Compound & Symmetry & Case & Functional & Result \\
\hline
I-42d CuBS2(103) on P-421m BaSe3(101) & - & - & r2SCAN+rVV10 & work of separation 0.671 J/m^2; minimum interfacial distance 2.30 Å; interface dipole (ID) 0.566 eV \\
SrSnSe2 & Cm & - & HSE06 + SOC & Seebeck coefficient α at 300 K without doping 89 μV K⁻¹; Seebeck coefficient α at 600 K without doping 25 μV K⁻¹; Seebeck coefficient α at 900 K without doping 4 μV K⁻¹ \\
copper strontium tin selenide & I222 & - & HSE06 hybrid DFT & ε∞ 6.98; refractive index 2.64; birefringence δ 0.311; reflectance R (hν < Eg) 0.203; electronic polarisability 31.7 Å³ per formula unit \\
LaPt2PdSi2 & P-3m1 & - & GGA-PBEsol & density of states within about 0.2 eV of the Fermi energy 0.423 states/eV per atom; modulus of rigidity (Hill average) 51.40 GPa; Hill-averaged Young's modulus 138.4 GPa; C11 258.1 GPa; C12 141.3 GPa; C13 102.2 GPa \\
ZnCuMo2O8 & P-1 & at 4 GPa & r2SCAN meta-GGA & cell length a 4.726 Å; b-axis length 5.702 Å; unit-cell parameter c 6.181 Å; ρ 5.701 g/cm^3; average nearest-neighbour interatomic distance 1.823 Å; minimum first-shell coordination distance d_min of O 1.750 Å \\
CsRbLi2SnSe4 & P2 & - & r2SCAN meta-GGA & ΔHf -1.20 eV atom⁻¹ \\
Ba6PdPt2Ag & R3 & - & r2SCAN meta-GGA & compression modulus 24 GPa \\
Na2SnSeTe & P21/m & - & r2SCAN meta-GGA & median of the optical transition energies 3.488 eV \\
Er2V2O7 & Fd-3m & - & r2SCAN+U and HSE06 & ε∞ 5.50; ε0 − ε∞ 123; refractive index 2.35; birefringence δ 0.000; reflectance R (hν < Eg) 0.162; electronic polarisability 17.6 Å³ per formula unit \\
tetragonal MgH2 (100)/cubic GeTe (100) & - & - & r2SCAN+rVV10 with HSE06 band edges & valence-band edge of MgH2 above that of GeTe -3.37 eV; conduction-band edge of MgH2 above that of GeTe 1.23 eV \\
Sb2SnSe5 & P1 & V_Se^0 (site 2 of 5), simulation box of 32 atoms & rVV10 & calculated width of the largest electronic gap close to EF 0.875 eV; calculated gap between the highest occupied and lowest unoccupied levels 0.875 eV \\
LiTlRuCl6 & P312 & - & r2SCAN+rVV10 & ΔHf -1.17 eV atom⁻¹ \\